crystal  symmetry  functional  stiffness matrix element C44 [GPa]  ν<sub>H</sub>  speed of sound (longitudinal, polycrystalline) [km s⁻¹]  polycrystalline transverse sound velocity [km s⁻¹]  Debye characteristic temperature from elastic data [K]
rhombohedral ZnGaSbS  #160  PET-OMat-S (machine-learned potential)  25.68  0.257  4.286  2.450  275.8
trigonal NbW<sub>3</sub>CN<sub>3</sub>  #156  PET-OMat-S (machine-learned potential)  114.8  0.295  6.422  3.462  523.0